First-principles data

According to r2SCAN, neutral V_{S} (site 6 of 6) in ordered Hg0.5Zn0.5S (space group Pm) (cell size N_atoms = 24) has an average outward displacement of the defect's nearest neighbors of -0.182 Å and a maximum atomic displacement in the host lattice of 1.667 Å.
At the r2SCAN level, neutral V_{Cu} in Sc4IrNiCu2 (space group R-3m) (cell size N_atoms = 32) shows an average outward displacement of the defect's nearest neighbors of -0.041 Å and a maximum atomic displacement in the host lattice of 0.081 Å.
According to r2SCAN+D3(BJ), neutral V_{Te} (site 5 of 9) in InSb5Te9 (space group P3m1) (cell size N_atoms = 45) has an average outward displacement of the defect's nearest neighbors of -0.108 Å and a maximum atomic displacement in the host lattice of 0.182 Å.
At the r2SCAN level, a neutral Se vacancy (3-fold site) in SrCuMnSe3 (space group Cmcm) (36-atom cell) shows an average outward displacement of the defect's nearest neighbors of 0.635 Å and a maximum atomic displacement in the host lattice of 1.155 Å.
At the r2SCAN level, neutral Sr_{Ba} in ordered Ba0.5Sr0.5Au2 (space group P6/mmm) (cell size N_atoms = 24) shows an average outward displacement of the defect's nearest neighbors of -0.040 Å and a maximum atomic displacement in the host lattice of 0.055 Å.
According to r2SCAN, neutral V_{Cu} in AgCu2Zn3 (space group P4/mmm) (cell size N_atoms = 24) has an average outward displacement of the defect's nearest neighbors of -0.051 Å and a maximum atomic displacement in the host lattice of 0.102 Å.
At the r2SCAN level, a neutral In vacancy (next to 4 P) in In3Ga3P4As2 (space group Pmm2) (24-atom cell) shows an average outward displacement of the defect's nearest neighbors of -0.078 Å and a maximum atomic displacement in the host lattice of 0.095 Å.
According to HSE06, neutral V_{Ni} in NiSeO3 (space group Pnma) (cell size N_atoms = 40) (remark: not the ground state) has an average outward displacement of the defect's nearest neighbors of 0.214 Å and a maximum atomic displacement in the host lattice of 0.327 Å.
According to r2SCAN, neutral Zn_{Rh} (4-fold site) in La2Rh3ZnGe4 (space group P-4m2) (cell size N_atoms = 30) has an average outward displacement of the defect's nearest neighbors of 0.054 Å and a maximum atomic displacement in the host lattice of 0.066 Å.
According to r2SCAN, a neutral Bi-on-In antisite in BiInF6 (space group R-3) (32-atom cell) has an average outward displacement of the defect's nearest neighbors of 0.147 Å and a maximum atomic displacement in the host lattice of 0.241 Å.
According to r2SCAN, neutral V_{Ti} in TiNb2As (space group P1) (cell size N_atoms = 32) has an average outward displacement of the defect's nearest neighbors of -0.025 Å and a maximum atomic displacement in the host lattice of 0.156 Å.
According to r2SCAN, a neutral O vacancy in Sc6Ga2O (space group Fm-3m) (36-atom cell) has an average outward displacement of the defect's nearest neighbors of -0.010 Å and a maximum atomic displacement in the host lattice of 0.015 Å.
At the r2SCAN level, neutral v_{Nb} (14-fold site) in Ta4Nb3V (space group P4/mmm) (cell size N_atoms = 32) shows an average outward displacement of the defect's nearest neighbors of -0.015 Å and a maximum atomic displacement in the host lattice of 0.053 Å.
According to r2SCAN, neutral V_{Ta} (next to 7 Al, 5 Cu and 4 Ta) in Ta3WCu4Al4 (space group Cm) (cell size N_atoms = 36) has an average outward displacement of the defect's nearest neighbors of 0.007 Å and a maximum atomic displacement in the host lattice of 0.078 Å.
At the r2SCAN level, neutral V_{C} in Zr2CS MAX phase (cell size N_atoms = 32) shows an average outward displacement of the defect's nearest neighbors of 0.078 Å and a maximum atomic displacement in the host lattice of 0.079 Å.
According to r2SCAN, neutral V_{Si} (site 8 of 12) in SnGeSi12 (space group R3m) (cell size N_atoms = 56) has an average outward displacement of the defect's nearest neighbors of -0.146 Å and a maximum atomic displacement in the host lattice of 0.437 Å.
According to r2SCAN, neutral Co_{Pt} (site 1 of 5) in VCoPt14 (space group P4/mmm) (cell size N_atoms = 32) has an average outward displacement of the defect's nearest neighbors of -0.033 Å and a maximum atomic displacement in the host lattice of 0.035 Å.
At the r2SCAN level, neutral vanadium on the manganese site in V2MoMn (space group P4/mmm) (cell size N_atoms = 32) shows an average outward displacement of the defect's nearest neighbors of 0.038 Å and a maximum atomic displacement in the host lattice of 0.038 Å.
According to r2SCAN+D3(BJ), neutral V_{I} in Ca2CdI6 (space group P-31m) (cell size N_atoms = 27) has an average outward displacement of the defect's nearest neighbors of 0.037 Å and a maximum atomic displacement in the host lattice of 0.311 Å.
According to r2SCAN, a neutral Bi-on-W antisite in Bi2WO6 (space group P42/mnm) (36-atom cell) has an average outward displacement of the defect's nearest neighbors of 0.176 Å and a maximum atomic displacement in the host lattice of 0.202 Å.